Calculated properties

MgYNO (Pmc21, orthorhombic) by r2SCAN+D3(BJ)-ATM -> cell volume V 114.2 Å³, number of formula units Z 2
AcMn2P2 (I4/mmm) by DFT (r2SCAN) -> unit cell volume (10 atoms) 196.4 Å³, volume per atom 19.64 Å³
β-lithium aluminide by revPBE -> cell volume (Z = 8) 263.0 Å³
PbHg4S5 (I-4m2) by DFT (r2SCAN) -> unit cell volume (Z = 2) 557.3 Å³, volume per atom 27.87 Å³
Hf3Bi2 (R-3m) by DFT (LDA) -> volume of the unit cell (hexagonal axes) 710.3 Å³, number of formula units Z 6
ordered InTe0.5Se0.25S0.25 (Pm, monoclinic) by DFT-PBE -> conventional cell volume (8 atoms) 245.0 Å³
Al4SnSiO10 (Amm2) by DFT (r2SCAN) -> conventional cell volume (32 atoms) 322.0 Å³
HfTi3As2 (I4mm) by DFT (r2SCAN) -> conventional cell volume (12 atoms) 199.4 Å³, volume per atom 16.62 Å³
beryllium selenide (BeSe) (Fm-3m, cubic) by DFT (r2SCAN) -> unit cell volume (Z = 4) 118.9 Å³
MnAl12 (Im-3, cubic) by DFT (r2SCAN) -> unit cell volume 406.5 Å³, number of formula units Z 2, volume per atom 15.64 Å³
CrMnSe2 (Imm2) by DFT-PBE -> unit cell volume 300.5 Å³, number of formula units Z 4, volume per atom 18.78 Å³
HfVMoSi6 (P2, monoclinic) by DFT-PBE -> volume of the conventional unit cell (Z = 1) 127.8 Å³